Within DFT-r2SCAN, BaLa2WO7 (space group P21/c) (at 600 K) is found to have a lattice thermal conductivity within one 100 nm grain (a) of 1.3 W/(m K), a lattice thermal conductivity within one 100 nm grain (b) of 1.4 W/(m K) and a lattice thermal conductivity within one 100 nm grain (c) of 1.4 W/(m K).

thiourea (CH₄N₂S) (space group Pnma, no. 62) (under 6 GPa) was studied in r²SCAN+D4 (remark: doubtful), where its hole mass (harmonic mean over directions) equals 1.004 m_e.

Within r²SCAN+rVV10, S₄SnSr₂ (110) (space group Ama2, no. 40) (top layer S, then 3 S) is found to have a surface energy of 0.47 J/m2.

AlBN₂Ti₄ (space group P6₃/mmc, no. 194) was studied in DFT-r2SCAN, where its resistivity at 300 K equals 33.9 μΩ cm.

half-Heusler PdSnTi was studied in DFT-HSE06, where its lowest optical phonon at the zone centre (negative if imaginary) equals 196.3 cm⁻¹.

Within DFT-HSE06, CoP₃Si₃ (102) (space group P2₁, no. 4) (top layer Si, then P, from the bulk band edges) is found to have a surface electron affinity of 4.20 eV.

BiK₂Te₄Y (space group P2/m, no. 10) was studied in r²SCAN+rVV10, where its mean Bader charge (K) equals 0.79 e, its mean Bader charge (Y) equals 1.89 e, its mean Bader charge (Bi) equals 0.91 e and its mean Bader charge (Te) equals -1.10 e.

Within DFT-HSE06, I₃KLi₂ (space group P4̄m2, no. 115) is found to have a computed least direct gap of 4.99 eV, a computed band gap with spin-orbit coupling of 4.64 eV and a computed least direct gap with spin-orbit coupling of 4.69 eV.

Within PET-MAD-S 1.6 (machine-learned potential), PtTa₅ (space group Cmmm, no. 65) is found to have a lowest optical phonon at the zone centre (negative if imaginary) of 74.69 cm⁻¹.

Within DFT-r2SCAN, the 119Sn Mössbauer spectrum of SrMgAu2Sn (space group I-4m2) is found to have an isomer shift against CaSnO3 or SnO2 (Sn) of 1.85 mm/s.

Hf₂Mo₂SSe₅Te₂ (space group Pm, no. 6) was studied in DFT (LDA), where its computed band gap equals 0.00 eV.

F₂Fe₃O₄ (space group C2/m, no. 12) was studied in DFT-HSE06, where its sizes of the largest moments within atomic spheres (Fe) equals 4.00 μB and its sizes of the largest moments within atomic spheres (O) equals 0.14 μB.

TiCu2 (space group P6/mmm) (on the lattice of TiAg2) was studied in r²SCAN+SOC, where its density of states within about 0.2 eV of the Fermi level equals 0.919 states/eV per atom.

Within DFT-HSE06, NaMgTeI (space group P3m1) is found to have a computed least direct gap of 3.49 eV, a computed band gap with spin-orbit coupling of 3.20 eV and a computed least direct gap with spin-orbit coupling of 3.20 eV.

Within r²SCAN with HSE06 band edges, an Er₅Ga₃/Ge(001) Schottky contact (remark: this method failed its lab check; 4f levels left out) is found to have an electron barrier of 0.18 eV and a hole barrier of 0.47 eV.

Within DFT-PBEsol, BiI₆InK₂ (space group R3̄, no. 148) (remark: doubtful) is found to have a static dielectric constant of 17.1.